crystal & space group & method & result \\
\hline
orthorhombic BaRhGe$_2$ & No. 63 & r2SCAN & Im ε$_{inter}$ at ħω = 0.5 eV 34; Im ε$_{inter}$ at ħω = 0.75 eV 44; Im ε$_{inter}$ at ħω = 1 eV 36; Im ε$_{inter}$ at ħω = 1.25 eV 21; Im ε$_{inter}$ at ħω = 1.5 eV 15; Im ε$_{inter}$ at ħω = 2 eV 11 \\
trigonal Cu$_{10}$GaAl$_6$ & No. 162 & r2SCAN & Im ε$_{inter}$ at ħω = 3 eV 15; Im ε$_{inter}$ at ħω = 5 eV 6.2 \\
cubic Mg$_4$Pd$_7$Si$_6$ & No. 229 & r2SCAN & Im ε$_{inter}$ at ħω = 3 eV 12; Im ε$_{inter}$ at ħω = 5 eV 7.8 \\
tetragonal Sr$_2$MgZn$_4$Sn$_3$ & No. 115 & r2SCAN & Im ε$_{inter}$ at ħω = 0.5 eV 19; Im ε$_{inter}$ at ħω = 0.75 eV 16; Im ε$_{inter}$ at ħω = 1 eV 20; Im ε$_{inter}$ at ħω = 1.25 eV 20; Im ε$_{inter}$ at ħω = 1.5 eV 21; Im ε$_{inter}$ at ħω = 2 eV 26 \\
tetragonal SrPd$_2$PtAs & No. 129 & r2SCAN & Im ε$_{inter}$ at ħω = 3 eV 13; Im ε$_{inter}$ at ħω = 5 eV 5.1 \\
hexagonal La$_3$RuTl & No. 176 & r2SCAN & Im ε$_{inter}$ at ħω = 0.5 eV 68; Im ε$_{inter}$ at ħω = 0.75 eV 60; Im ε$_{inter}$ at ħω = 1 eV 47; Im ε$_{inter}$ at ħω = 1.25 eV 41; Im ε$_{inter}$ at ħω = 1.5 eV 30; Im ε$_{inter}$ at ħω = 2 eV 16 \\
tetragonal Y$_2$TiRh$_4$Ge$_3$ & No. 115 & r2SCAN & Im ε$_{inter}$ at ħω = 0.5 eV 52; Im ε$_{inter}$ at ħω = 0.75 eV 30; Im ε$_{inter}$ at ħω = 1 eV 32; Im ε$_{inter}$ at ħω = 1.25 eV 26; Im ε$_{inter}$ at ħω = 1.5 eV 19; Im ε$_{inter}$ at ħω = 2 eV 19 \\
cubic Ni$_3$Ge & No. 225 & r2SCAN & Im ε$_{inter}$ at ħω = 3 eV 8.1; Im ε$_{inter}$ at ħω = 5 eV 8.9 \\
cubic CaLaIrPd & No. 216 & r2SCAN & Im ε$_{inter}$ at ħω = 3 eV 10; Im ε$_{inter}$ at ħω = 5 eV 7.6 \\
monoclinic Pd$_2$GaAl & No. 4 & r2SCAN & Im ε$_{inter}$ at ħω = 0.5 eV 22; Im ε$_{inter}$ at ħω = 0.75 eV 48; Im ε$_{inter}$ at ħω = 1 eV 35; Im ε$_{inter}$ at ħω = 1.25 eV 26; Im ε$_{inter}$ at ħω = 1.5 eV 23; Im ε$_{inter}$ at ħω = 2 eV 21 \\
orthorhombic YAgAu$_2$ & No. 59 & r2SCAN & Im ε$_{inter}$ at ħω = 0.5 eV 75; Im ε$_{inter}$ at ħω = 0.75 eV 47; Im ε$_{inter}$ at ħω = 1 eV 40; Im ε$_{inter}$ at ħω = 1.25 eV 33; Im ε$_{inter}$ at ħω = 1.5 eV 22; Im ε$_{inter}$ at ħω = 2 eV 11 \\
tetragonal ScZr$_4$Ru$_5$ & No. 123 & r2SCAN & Im ε$_{inter}$ at ħω = 0.5 eV 29; Im ε$_{inter}$ at ħω = 0.75 eV 23; Im ε$_{inter}$ at ħω = 1 eV 20; Im ε$_{inter}$ at ħω = 1.25 eV 24; Im ε$_{inter}$ at ħω = 1.5 eV 28; Im ε$_{inter}$ at ħω = 2 eV 22 \\
tetragonal Nb$_3$Mo & No. 123 & r2SCAN & Im ε$_{inter}$ at ħω = 0.5 eV 48; Im ε$_{inter}$ at ħω = 0.75 eV 19; Im ε$_{inter}$ at ħω = 1 eV 16; Im ε$_{inter}$ at ħω = 1.25 eV 20; Im ε$_{inter}$ at ħω = 1.5 eV 22; Im ε$_{inter}$ at ħω = 2 eV 23 \\
orthorhombic Y$_4$NiCu$_3$ & No. 25 & r2SCAN & Im ε$_{inter}$ at ħω = 0.5 eV 65; Im ε$_{inter}$ at ħω = 0.75 eV 55; Im ε$_{inter}$ at ħω = 1 eV 38; Im ε$_{inter}$ at ħω = 1.25 eV 29; Im ε$_{inter}$ at ħω = 1.5 eV 23; Im ε$_{inter}$ at ħω = 2 eV 15 \\
Y2Rh5P2 & P4/mmm & r2SCAN & Im ε$_{inter}$ at ħω = 0.5 eV 26; Im ε$_{inter}$ at ħω = 0.75 eV 48; Im ε$_{inter}$ at ħω = 1 eV 42; Im ε$_{inter}$ at ħω = 1.25 eV 37; Im ε$_{inter}$ at ħω = 1.5 eV 35; Im ε$_{inter}$ at ħω = 2 eV 25 \\
orthorhombic Ca$_4$PtCu$_3$ & No. 25 & r2SCAN & Im ε$_{inter}$ at ħω = 0.5 eV 41; Im ε$_{inter}$ at ħω = 0.75 eV 31; Im ε$_{inter}$ at ħω = 1 eV 23; Im ε$_{inter}$ at ħω = 1.25 eV 18; Im ε$_{inter}$ at ħω = 1.5 eV 16; Im ε$_{inter}$ at ħω = 2 eV 13 \\